Calculated properties

Formula; Space group; Case; Functional; Remark; Result
orthorhombic magnesium nickel boride MgNiB₄; Cmmm, No. 65; -; r2SCAN; -; worst-axis ρ_0λ 27.0 ×10⁻¹⁶ Ω m²
Ru(10-10) with a NbAs₂(20-1) overlayer; -; -; r²SCAN+rVV10; -; "ideal work of separation (W_sep) 3.91 J/m2; shortest distance across the interface 2.37 Å; work function difference (NbAs₂ minus Ru) 0.259 eV"
monoclinic cadmium zinc ruthenium oxide Cd₂₄Zn₇RuO₃₂; Cm, No. 8; -; r2SCAN; the magnetic order is undecided; total magnetic moment per atom 0.00 μ_B/atom
NH4AgMoS4; I-4; (100) surface, ending in S over S and H; r²SCAN+rVV10; -; surface energy σ 0.19 J/m2